Calculated properties

We ran DFT (PBEsol) on TaTi$_{3}$C$_{2}$Ge$_{2}$ (space group Pmm2, #25) and found that its unit cell volume (8 atoms) is 111.6 Å³.

We ran rSCAN on wurtzite AlN (space group P6$_{3}$mc, #186) and found that its volume of the unit cell is 41.39 Å³, its number of formula units Z is 2 and its volume per atom is 10.35 Å³.

We ran DFT (PBEsol) on Ga$_{3}$N$_{2}$As (space group P3m1, #156) and found that its unit cell volume is 175.4 Å³ and its number of atoms in the cell is 12.

We ran r2SCAN meta-GGA on Zr$_{6}$Ta$_{2}$O$_{17}$ (space group Ima2, #46) and found that its unit cell volume (100 atoms) is 1090 Å³.

When MgWO$_{4}$ (space group Pbcn, #60) is calculated with r2SCAN meta-GGA, the cell volume (Z = 4) is 267.6 Å³.

When Ti$_{2}$Ni$_{4}$InGa (space group P4/mmm, #123) is calculated with PET-OMat-S (machine-learned potential), the unit-cell volume is 109.9 Å³ and the number of atoms in the cell is 8.

We ran r2SCAN meta-GGA on Cu$_{3}$(NH$_{3}$)$_{4}$Br$_{4}$ (space group I4/m, #87) and found that its unit-cell volume (46 atoms) is 588.3 Å³.

We ran PET-OMAD-S+D3(BJ) (machine-learned potential) on TiSiC$_{2}$ (space group P3m1, #156) and found that its unit cell volume (Z = 2) is 90.92 Å³.

We ran rev-vdW-DF2 on Hg$_{3}$ZnTe$_{4}$ (space group Amm2, #38) and found that its volume of the unit cell is 544.7 Å³, its number of formula units Z is 2 and its volume per atom is 34.04 Å³.

We ran r2SCAN meta-GGA on SbPSe$_{3}$ (space group P3, #143) and found that its unit cell volume (20 atoms) is 564.0 Å³.

We ran r2SCAN+D4 on InGa3Te4 (space group P3m1) and found that its unit cell volume is 255.4 Å³ and its number of formula units Z is 1.

We ran r2SCAN+D3(BJ) on HfTaTeSSe$_{2}$ (space group C2/m, #12) and found that its volume of the unit cell is 588.9 Å³, its number of atoms in the cell is 24 and its volume per atom is 24.54 Å³.